First-principles data

SevenNet-l3i5 (machine-learned potential) predicts that Heusler TiCo2Sn in Fm-3m has a conventional cell volume of 226.0 Å³ and a number of formula units Z of 4. SCAN predicts that SnHgSeTe in Pmm2 has a volume of the unit cell (Z = 1) of 114.0 Å³ and a volume per atom of 28.50 Å³. DFT-r2SCAN predicts that Ba2FeN2 in C2/m has a cell volume V of 423.0 Å³ and a number of atoms in the cell of 20. MACE-MPA-0 (machine-learned potential) predicts that Hf2ZrGeO8 in I-42m has a volume of the conventional unit cell of 267.1 Å³ and a number of atoms in the cell of 24. DFT (LDA) gives rock-salt LaTe in Fm-3m a unit cell volume (8 atoms) of 255.3 Å³ and a volume per atom of 31.91 Å³. rMS-RPBEl gives Ag3Te2 in P-3m1 a cell volume V (5 atoms) of 121.1 Å³ and a volume per atom of 24.22 Å³. MACE-MPA-0 (machine-learned potential) predicts that Ti4MoCN2 in P-6m2 has a cell volume V of 93.08 Å³, a number of formula units Z of 1 and a volume per atom of 11.64 Å³. PET-OMAD-S (machine-learned potential) gives ordered GaP0.5As0.5 in Ima2 a unit cell volume (32 atoms) of 683.8 Å³ and a volume per atom of 21.37 Å³. MACE-MPA-0 (machine-learned potential) predicts that Cu3Pt2Ag4 in Fmm2 has a unit-cell volume of 560.8 Å³ and a number of atoms in the cell of 36. DFT-r2SCAN predicts that M-fergusonite dysprosium tantalate has a unit cell volume (Z = 4) of 293.5 Å³ and a volume per atom of 12.23 Å³. DFT-r2SCAN predicts that YNiAl4 in Cmcm has a volume of the unit cell (24 atoms) of 409.0 Å³ and a volume per atom of 17.04 Å³. WC predicts that CaTiB4 in P6/mmm has a conventional cell volume (Z = 1) of 59.93 Å³.